DFT results

TaNbC [Pnma, #62]; r²SCAN; plasma frequency ωp 2.53 eV; Fermi velocity vF (rms) 4.23 ×10⁵ m/s; ρλ 35.9 ×10⁻¹⁶ Ω m²; ħω_p,min 2.31 eV; ωp,max 2.84 eV; ρλ product along the best axis 29.4 ×10⁻¹⁶ Ω m²
HfTiIrCu [F-43m, #216]; r²SCAN; plasma frequency ωp 3.92 eV; Fermi velocity vF (rms) 3.24 ×10⁵ m/s; ρλ 11.5 ×10⁻¹⁶ Ω m²; transport spin polarization -6 %
Ca2Rh3In [R-3m]; r²SCAN; plasma frequency ωp 3.84 eV; Fermi velocity vF (rms) 4.61 ×10⁵ m/s; ρλ 16.3 ×10⁻¹⁶ Ω m²; ħω_p,min 3.62 eV; ωp,max 4.24 eV; ρλ product along the best axis 15.1 ×10⁻¹⁶ Ω m²
Ca2La3Bi3 [P63/mcm, #193]; r2SCAN+rVV10; plasma frequency ωp 1.58 eV; Fermi velocity vF (rms) 3.05 ×10⁵ m/s; ρλ 66.7 ×10⁻¹⁶ Ω m²; ħω_p,min 1.40 eV; ωp,max 1.89 eV; ρλ product along the best axis 49.8 ×10⁻¹⁶ Ω m²
Nb2V3Mn [R-3m, #166]; r²SCAN; plasma frequency ωp 3.49 eV; Fermi velocity vF (rms) 4.01 ×10⁵ m/s; ρλ 17.2 ×10⁻¹⁶ Ω m²; ħω_p,min 3.30 eV; ωp,max 3.85 eV; ρλ product along the best axis 14.3 ×10⁻¹⁶ Ω m²
Ba2InTeSe5 [Cmc21, #36]; r2SCAN+rVV10; plasma frequency ωp 1.76 eV; Fermi velocity vF (rms) 7.35 ×10⁵ m/s; ρλ 117 ×10⁻¹⁶ Ω m²; ħω_p,min 0.05 eV; ωp,max 3.04 eV; ρλ product along the best axis 39.0 ×10⁻¹⁶ Ω m²
Sr2Pd2As [C2/m, #12]; r2SCAN+rVV10; plasma frequency ωp 2.26 eV; Fermi velocity vF (rms) 3.47 ×10⁵ m/s; ρλ 37.2 ×10⁻¹⁶ Ω m²; ħω_p,min 0.97 eV; ωp,max 2.86 eV; ρλ product along the best axis 25.3 ×10⁻¹⁶ Ω m²
Y2NiRh4B4 [Fmmm]; r²SCAN; plasma frequency ωp 3.24 eV; Fermi velocity vF (rms) 3.77 ×10⁵ m/s; ρλ 18.9 ×10⁻¹⁶ Ω m²; ħω_p,min 2.71 eV; ωp,max 3.67 eV; ρλ product along the best axis 15.6 ×10⁻¹⁶ Ω m²
HfNi15Zn4 [P4/mmm, #123]; r²SCAN; plasma frequency ωp 3.55 eV; Fermi velocity vF (rms) 3.00 ×10⁵ m/s; ρλ 14.3 ×10⁻¹⁶ Ω m²; ħω_p,min 2.45 eV; ωp,max 3.99 eV; ρλ product along the best axis 11.0 ×10⁻¹⁶ Ω m²
beta-iron monoboride; r²SCAN; plasma frequency ωp 3.17 eV; Fermi velocity vF (rms) 2.72 ×10⁵ m/s; ρλ 14.7 ×10⁻¹⁶ Ω m²; ħω_p,min 2.27 eV; ωp,max 3.68 eV; ρλ product along the best axis 11.5 ×10⁻¹⁶ Ω m²
Mg3IrIn [P21/m, #11]; r²SCAN; plasma frequency ωp 4.79 eV; Fermi velocity vF (rms) 6.58 ×10⁵ m/s; ρλ 14.9 ×10⁻¹⁶ Ω m²; ħω_p,min 3.82 eV; ωp,max 5.75 eV; ρλ product along the best axis 10.7 ×10⁻¹⁶ Ω m²
Sr3Pd3Zn8 [Immm, #71]; r²SCAN; plasma frequency ωp 4.56 eV; Fermi velocity vF (rms) 6.40 ×10⁵ m/s; ρλ 16.2 ×10⁻¹⁶ Ω m²; ħω_p,min 3.47 eV; ωp,max 5.09 eV; ρλ product along the best axis 13.4 ×10⁻¹⁶ Ω m²
CaPd6Al12 [R-3m, #166]; r²SCAN; plasma frequency ωp 2.16 eV; Fermi velocity vF (rms) 3.66 ×10⁵ m/s; ρλ 44.8 ×10⁻¹⁶ Ω m²; ħω_p,min 2.10 eV; ωp,max 2.27 eV; ρλ product along the best axis 40.7 ×10⁻¹⁶ Ω m²
La2NiRh3Sb4 [P-4m2, #115]; r²SCAN; plasma frequency ωp 3.75 eV; Fermi velocity vF (rms) 4.29 ×10⁵ m/s; ρλ 15.8 ×10⁻¹⁶ Ω m²; ħω_p,min 2.72 eV; ωp,max 4.17 eV; ρλ product along the best axis 13.1 ×10⁻¹⁶ Ω m²
YAg5Al2 [Immm, #71]; r²SCAN; plasma frequency ωp 5.43 eV; Fermi velocity vF (rms) 7.45 ×10⁵ m/s; ρλ 13.1 ×10⁻¹⁶ Ω m²; ħω_p,min 4.84 eV; ωp,max 6.00 eV; ρλ product along the best axis 11.2 ×10⁻¹⁶ Ω m²
La3AuGe [P-1, #2]; r²SCAN; plasma frequency ωp 1.84 eV; Fermi velocity vF (rms) 2.34 ×10⁵ m/s; ρλ 36.7 ×10⁻¹⁶ Ω m²; ħω_p,min 1.70 eV; ωp,max 2.03 eV; ρλ product along the best axis 31.2 ×10⁻¹⁶ Ω m²